First-principles data

formula	symmetry	case	functional	remark	result
ordered MoTe₀.₅S₁.₅	P3m1	-	r2SCAN+rVV10	-	ΔE_hull 55 meV per atom; atomisation energy per atom 4.72 eV atom⁻¹; theoretical density 5.84 g/cm³; formation energy per atom including spin-orbit coupling -0.761 eV atom⁻¹
ZnGeAs₂(110) on ZnGeP₂(110)	-	-	r2SCAN+rVV10	not checked against measurements	valence-band edge of ZnGeAs₂ above that of ZnGeP₂ 0.38 eV; conduction-band edge of ZnGeAs₂ above that of ZnGeP₂ -0.42 eV
La₃NPBi	P2₁/m	neutral La vacancy defect (5-fold site), pure-element reservoirs, 24-atom supercell	HSE	doubtful: it includes the strain energy of another functional's geometry	formation energy E_f 5.6 eV
MoIr3	P63/mmc	-	GGA-PBEsol	doubtful	near-Fermi-level density of states (DOS, window half-width ≈ 0.2 eV) 0.650 states/eV per atom
Hf₄ZrC₄	I4/m	(110)-oriented surface, terminated by HfC over C	r²SCAN	-	electron work function 3.4 eV
chalcopyrite ZnGeSb₂	I4̄2d	negative charge carriers (e⁻)	r2SCAN+SOC	The undoped crystal's own electrons and holes change the coefficient by 10 μV/K or more up to 10¹⁸ per cm³ at 300 K, up to 10¹⁹ at 600 K and up to 10²⁰ at 900 K, and the second set's often at heavier doping and lower temperature too. Those values hang on the gap, and on giving electrons and holes the same relaxation time. r2SCAN usually makes a gap too narrow. HSE06 gives these bands a gap of 0.47 eV	(S²σ/τ)_max at T = 300 K subject to abs(S) ≥ 100 μV/K 11 ×10¹⁰ W/(m K² s); (S²σ/τ)_max at T = 600 K subject to abs(S) ≥ 100 μV/K 45 ×10¹⁰ W/(m K² s)
Ta₉O₂₁(PO₄)	I4̄	-	HSE	-	calculated minimum direct band gap 4.44 eV; calculated fundamental gap including spin–orbit effects 4.33 eV; calculated direct band gap with SOC 4.42 eV
Be₃₆Si(CN₂)₃₅N₂	I4̄2m	-	r²SCAN	-	net magnetic moment μ 0.0 μB per atom
PtIn₂(111) on Rb₂O(111)	-	-	r2SCAN+rVV10	this method failed a lab check: work of separation	ideal work of separation 1.02 J/m²
NaFe4Sb12	Im-3	-	r²SCAN	-	shear modulus μ 51 GPa; Young's modulus of elasticity 123 GPa
K2CaCu6O2(AsO4)4	C2	-	r²SCAN	-	c-axis hole effective mass 12 m₀; hole effective mass perpendicular to the bc plane 24 m₀
YSc₂Au₄Zn	R3̄m	-	r²SCAN	-	first-neighbor distance r(Au–Zn) 2.69 Å; first-neighbor distance r(Sc–Au) 2.79 Å; first-neighbor distance r(Y–Au) 3.05 Å